According to DFT (r2SCAN), SrAl₂P₄O₁₄ (P1̄) has an effective mass of holes at 6° to the a-axis of 3.0 m₀, a hole effective mass at 6° from [011̄] of 12 m₀ and a hole effective mass at 10° from [011] of 30 m₀.

At the r²SCAN+rVV10 level, MnMg₄Te₄Se (I4̄) shows a basal-plane hole effective mass of 3.7 m₀ and a hole effective mass along the c axis of 1.9 m₀.

At the r²SCAN+rVV10 level, SnClF₃ (R3̄) shows a basal-plane hole effective mass of 10 m₀ and a hole effective mass along the c axis of 30 m₀.

According to r²SCAN+rVV10, P3N3Cl3F3 (Cmc21) has a hole effective mass along the a axis of 14 m₀, a hole effective mass along the c axis of 16 m₀ and a m_h* along b of 24 m₀.